Calculated properties

| compound | space group | method | unit cell volume [Å³] | number of atoms in the cell |
|---|---|---|---|---|
| tetragonal In3As2Sb | I-4m2 | PBE+D4 | 370.2 | 12 |